TiAgCsTe3 [P21/m] by r2SCAN+rVV10 => field gradient Vzz (Ti) -2.67 ×10²¹ V/m², field gradient's asymmetry (Ti) 0.03, quadrupole coupling size (Ti) 16.0 MHz, highest NQR line (Ti) 3.42 MHz
AgBaSbSe3 [C2/c] by r2SCAN+rVV10 => quadrupole coupling size (Sb) 294 MHz, highest NQR line (Sb) 87.2 MHz
VCaN2 [R-3m], double counting: fixed, bands: r2scan, kelvin: 600 by r2SCAN+DMFT at 600 K with a fixed double counting, paramagnetic => paramagnet's gap by DMFT 0.0 eV, paramagnet's largest lasting local moment along one axis by DMFT 0.47 μB, largest instantaneous local moment along one axis by DMFT 1.68 μB
Al3Ru3NbTi [Pmm2] by LDA => density of states within about 0.2 eV of the Fermi level 0.730 states/eV per atom
Ba2Hg2PBiO [Cm] by r²SCAN (remark: doubtful: the cells may differ in a second way, such as a distortion that only some of them made, so their differences needn't come from the stated change) => volume 30 Å³/atom
CaCuGeO4·H2O [P21/c], at 300 K by r²SCAN => lattice thermal conductivity within one 100 nm grain (a) 3.6 W/(m K), lattice thermal conductivity within one 100 nm grain (b) 3.4 W/(m K), lattice thermal conductivity within one 100 nm grain (c) 3.9 W/(m K)
amorphous In2O3, interstitial Ni by HSE (remark: this method missed its lab check; a learned potential made the glass; only 2 of 6 sites gave a value) => standard deviation over sites of the vertical level above valence band (charge +1 to +2) 0.00 eV
Sc5YSb6 [C2/m] by r2SCAN+rVV10 => interband ε2 (0.5 eV) 4.2, interband ε2 (0.75 eV) 2.8, interband ε2 (1 eV) 14, interband ε2 (1.25 eV) 17, interband ε2 (1.5 eV) 17, interband ε2 (2 eV) 15
InNi5Sb [P4/mmm] by r²SCAN => permittivity at 633 nm (ε1) -12, permittivity at 633 nm (ε2) 17
FeYbNaO3 [C2/m] by r2SCAN+U => field gradient Vzz (Na) 0.42 ×10²¹ V/m², field gradient's asymmetry (Na) 0.38, quadrupole coupling size (Na) 1.05 MHz, highest NQR line (Na) 0.536 MHz, field gradient Vzz (Fe) 9.97 ×10²¹ V/m², field gradient's asymmetry (Fe) 0.33
Al2S2Se [Cc] by HISS+SOC => volume 23 Å³/atom
FeRbAs2O7 [P-1] by r2SCAN+U shifted to the HSE06 gap => onset of direct absorption at 1 per μm 4.25 eV, calculated onset above band gap 0.03 eV, onset of direct absorption at 10 per μm 4.41 eV, direct absorption at 589 nm 0.00 per μm, efficiency of an ideal solar cell 0.5 μm thick by direct absorption 0.0 %
monoclinic NbTe2(20-1) grown on fcc Cu(111) by r2SCAN+rVV10 => work of separation 1.29 J/m², shortest distance across 2.55 Å, contact potential 0.17 eV
SbOF3 [P212121] by r²SCAN => r2SCAN gap without the coupling 3.00 eV
PtRu2Ni [Pmm2] by r²SCAN => plasma frequency 5.58 eV, rms Fermi velocity 4.25 ×10⁵ m/s, resistivity times mean free path 7.18 ×10⁻¹⁶ Ω m², lowest plasma frequency 4.29 eV, highest plasma frequency 6.68 eV, resistivity times mean free path along best axis 4.69 ×10⁻¹⁶ Ω m²
WZnMg2N4 [I-42m] by r²SCAN (remark: signs depend on the cell's orientation) => ions' part of the Pockels coefficient (r41) 0.25 pm/V, ions' part of the Pockels coefficient (r63) -0.03 pm/V